First-principles data

Q: What does HSE06 hybrid DFT give for CdGaON (Pca21)?
A: The net moment is 0.00 μB per formula unit.

Q: What does r2SCAN+rVV10 give for CsZr2BTe2 (P-3m1)?
A: The net moment is 0.00 μB per formula unit.

Q: What does r2SCAN+rVV10 give for Pd3Te2 (Cmcm)?
A: The net moment is 0.00 μB per formula unit.

Q: What does r2SCAN meta-GGA give for Gd2O2ClF (Amm2)?
A: The net moment is 0.00 μB per formula unit.

Q: What does r2SCAN+U give for SrCu₂₃O₂₄ (P1̄, triclinic)?
A: The net moment is 0.00 μB per formula unit.

Task: estimate the revTPSS result for Cu₃Co (Imm2, orthorhombic) (remark: another spin order may be lower).
Answer: net moment 1.32 μB per formula unit

Task: estimate the r2SCAN meta-GGA result for marcasite CrSb₂ (remark: not the ground state).
Answer: net moment 2.98 μB per formula unit

Task: estimate the r2SCAN+D4 result for Li2SiSe3 (Cmc21).
Answer: net moment 0.00 μB per formula unit

Q: What does DFT (PBE) give for AgPO₃ (I4̄, tetragonal)?
A: The net moment is 0.00 μB per formula unit.

Q: What does DFT (PBEsol) give for LaY₂Co₄Sn₂ (C2/m, monoclinic) (remark: another spin order may be lower)?
A: The net moment is 1.05 μB per formula unit.

Task: estimate the r2SCAN meta-GGA result for PtAu3Al8 (Pm-3m).
Answer: net moment 0.00 μB per formula unit

Task: estimate the r2SCAN+U result for Cu₂FeF₆ (C2/c, monoclinic).
Answer: net moment 1.00 μB per formula unit

Q: What does r2SCAN meta-GGA give for Sm3Sc3Pd2Au (P-62m) (remark: 4f moments left out)?
A: The net moment is 1.4 μB per formula unit.

Task: estimate the DFT (PBE) result for AgMnF₄ (P1̄, triclinic).
Answer: net moment 4.00 μB per formula unit

Q: What does r2SCAN+U give for GaSnMoO₆ (P4₂nm, tetragonal)?
A: The net moment is 0.00 μB per formula unit.

Q: What does r2SCAN meta-GGA give for GdTaO4 (P2/c) (remark: other calculations of this phase find no net moment)?
A: The net moment is 7.00 μB per formula unit.

Task: estimate the r2SCAN+rVV10 result for Cs2HgCd4SnSe8 (C2/c).
Answer: net moment 0.00 μB per formula unit

Task: estimate the r2SCAN meta-GGA result for Ba4OF6 (P-42m).
Answer: net moment 0.00 μB per formula unit

Task: estimate the r2SCAN+U result for Ba₂Nb₃WO₁₂ (R3̄m, rhombohedral).
Answer: net moment 0.00 μB per formula unit

Task: estimate the rev-vdW-DF2 result for L12 MnPt3 (Pm-3m).
Answer: net moment 4.18 μB per formula unit

Q: What does r2SCAN meta-GGA give for La₂Pt₂InSnGe₂ (Amm2, orthorhombic)?
A: The net moment is 0.00 μB per formula unit.

Q: What does r2SCAN+rVV10 give for Bi2O2(SO3) (P-1)?
A: The net moment is 0.00 μB per formula unit.

Task: estimate the r2SCAN meta-GGA result for Zr2CrAg (P4/n).
Answer: net moment 0.00 μB per formula unit

Task: estimate the r2SCAN+rVV10 result for InTaS2 (P63/mmc).
Answer: net moment 0.00 μB per formula unit